First-principles data

CsKNa2Te2 (P-3m1); DFT (PBEsol); lowest optical phonon frequency at Γ (imaginary shown as negative) 43.40 cm-1; mean clamped-ion dielectric constant 4.448; mean κ_lat (T = 300 K) 0.489 W/m-K; in-plane (⊥ c) lattice thermal conductivity at 300 K 0.581 W/m-K; lattice thermal conductivity κL along c at 300 K 0.306 W/m-K; κl,avg (300 K, no isotope scattering) 0.490 W/m-K
orthorhombic FeSi2, iron–silicon anti-site defect pair, charge: 0; r2SCAN meta-GGA; antisite pair formation energy (nearby sites) 3.73 eV
Sn3SeTe2 (C2/c); r2SCAN meta-GGA; ΔHf -0.29 eV/atom
Sr2NiPaO6 (C2/m, No. 12); r2SCAN+U; nearest-neighbour bond length d(Ni–O) 1.90 Å; nearest-neighbour bond length d(Pa–O) 2.10 Å; nearest-neighbour bond length d(Sr–O) 2.53 Å
AlBPSb (P3m1); SevenNet-l3i5 (machine-learned potential) (remark: without LO-TO splitting); highest optical phonon frequency at Γ 616 cm-1
Zn2SnSiAs4 (I-42m, No. 121), electron carriers; r2SCAN+SOC (remark: The undoped crystal's own electrons and holes change the coefficient by 10 μV/K or more up to 10¹⁸ per cm³ at 600 K and up to 10¹⁹ at 900 K, and the second set's often at heavier doping and lower temperature too. Those values hang on the gap, and on giving electrons and holes the same relaxation time. r2SCAN usually makes a gap too narrow. HSE06 gives these bands a gap of 0.69 eV); thermopower S with 1e+18 carriers/cm³ at 300 K -338 μV K⁻¹; thermopower S with 1e+19 carriers/cm³ at 300 K -157 μV K⁻¹; thermopower S with 1e+20 carriers/cm³ at 300 K -49 μV K⁻¹
Ca2Pt7Al12 (P-6, No. 174); r2SCAN meta-GGA; interband ε2 at 3 eV 12; interband ε2 at 5 eV 7.3
Pd2PtAu (R3m); r2SCAN meta-GGA; calculated band gap 0.00 eV
half-Heusler ZrNiSi; r2SCAN meta-GGA; ΔHf -0.88 eV/atom
LiGeB6 (Cmce, No. 64); r2SCAN+rVV10; ρ 3.33 g/cm³; cohesive energy (E_coh) 5.63 eV/atom
Cu3Au4Zn2 (C2/m, No. 12); r2SCAN meta-GGA; reflectivity (450 nm) 49 %; reflectivity (550 nm) 70 %; reflectivity (633 nm) 88 %; reflectivity (650 nm) 89 %
Hf2SnB (R-3m, No. 166); r2SCAN meta-GGA; electronic DOS at the Fermi energy 0.24 per eV per atom
Sr5Al3F19 (I4/m, No. 87); r2SCAN meta-GGA; average partial charge on strontium by Bader partitioning 1.75 e; average partial charge on aluminum by Bader partitioning 2.64 e; average partial charge on fluorine by Bader partitioning -0.88 e
B3 BeTe, +0.5% [001] uniaxial strain; SCAN; volume per atom 22.5 A^3/atom
ReNClF5 (P21/m, No. 11); r2SCAN+rVV10; 46 component of the elastic stiffness tensor in Voigt notation 2.4 GPa
C2H4P4 (Cc, No. 9); r2SCAN+D3(BJ); CBM effective mass 1.45 mₑ
GeN (P63/mmc, No. 194); r2SCAN+rVV10; modulus of rigidity 66 GPa; Young's modulus (Y) 159 GPa
Ba3Ir2O9 (R-3c, No. 167); r2SCAN meta-GGA; Vzz(Ba) 2.41 ×10²¹ V/m²; barium electric field gradient (EFG) asymmetry parameter 0.49; absolute value of eQV_zz/h at the barium nucleus 13.7 MHz; position of the highest-frequency peak in the barium NQR spectrum 7.13 MHz
RbHS (R3m), at 3 GPa; DFT (PBEsol); calculated band gap 3.24 eV
BaBeO2 (P3121); r2SCAN meta-GGA; r2SCAN band gap before spin-orbit correction 4.75 eV
TaMoN (P4/nmm, No. 129), point defect Mn_Ta, 1 in every 8 substituted; TASK; density of states N(E) averaged over approximately EF ± 0.4 eV 0.255 states/eV per atom; spin polarisation in the vicinity of the Fermi level 9.19 %; M_tot per cell 4.455 μ_B; max. atomic spin moment ms 4.256 μ_B
RbDy(SO4)2 (Pnna, No. 52); r2SCAN meta-GGA; Pugh's ratio B/G 1.68; vl 4.01 km/s; S-wave velocity VS 2.31 km/s; Debye velocity 2.57 km/s; Debye temp. 319 K; minimum lattice contribution to the thermal conductivity 0.84 W/m-K
MgBeS2 (P-4m2, No. 115); r2SCAN meta-GGA; absolute value of eQV_zz/h at the beryllium nucleus 0.174 MHz; position of the highest-frequency peak in the beryllium NQR spectrum 0.087 MHz; Vzz(S) -5.27 ×10²¹ V/m²; sulfur electric field gradient (EFG) asymmetry parameter 0.69; absolute value of eQV_zz/h at the sulfur nucleus 8.84 MHz; position of the highest-frequency peak in the sulfur NQR spectrum 4.75 MHz
Zr2Ir3Ga9 (Cmcm, No. 63); r2SCAN meta-GGA; Vzz(Zr) 0.63 ×10²¹ V/m²; absolute value of eQV_zz/h at the zirconium nucleus 2.67 MHz; position of the highest-frequency peak in the zirconium NQR spectrum 0.797 MHz
NaIF6 (R-3, No. 148); r2SCAN meta-GGA (remark: doubtful); CBM effective mass 2.62 mₑ
YFe2Si2 (I4/mmm), (001) surface, ending in half a plane of Y over Si; r2SCAN meta-GGA; outward relaxation of surface Y atoms relative to the slab center -0.25 Å
Fe3Cu (Pmm2); r2SCAN+rVV10; density of states N(E) averaged over approximately EF ± 0.4 eV 0.728 states/eV per atom; spin polarisation in the vicinity of the Fermi level -61.74 %; max. atomic spin moment ms 2.905 μ_B; orbital part of the moment on the most strongly magnetic element 0.040 μ_B; energy difference ΔE with respect to the P63/mmc ordered configuration -5.413 meV per atom
Fe5MoGe2 (P-4m2, No. 115); r2SCAN meta-GGA; ρ 8.284 g/cm³; ⟨dNN⟩ 2.415 Å; lattice constant a 4.654 Å; c 4.817 Å; average distance between Fe and its 14 nearest neighbours 2.736 Å; average distance between Mo and its 14 nearest neighbours 2.739 Å
ordered V2W2.5Mo0.5 (P4/mmm, No. 123); r2SCAN meta-GGA; electronic DOS at the Fermi energy 0.59 per eV per atom
Rb2Rh2US6 (C2/m); r2SCAN meta-GGA; Vzz(Rb) -9.25 ×10²¹ V/m²; rubidium electric field gradient (EFG) asymmetry parameter 0.15; absolute value of eQV_zz/h at the rubidium nucleus 29.9 MHz; position of the highest-frequency peak in the rubidium NQR spectrum 15.0 MHz; Vzz(Rh) 1.43 ×10²¹ V/m²; rhodium electric field gradient (EFG) asymmetry parameter 0.94
Fe3RuAl12 (Amm2); HSE06 hybrid DFT; ρ 3.949 g/cm³; ⟨dNN⟩ 2.352 Å; lattice constant a 6.333 Å; b-axis length 8.859 Å; c 8.880 Å; average distance between Fe and its 9 nearest neighbours 2.435 Å
RhGe2Te2Se2 (C2/m, No. 12); r2SCAN+rVV10; calculated band-gap energy (incl. SOC) 0.00 eV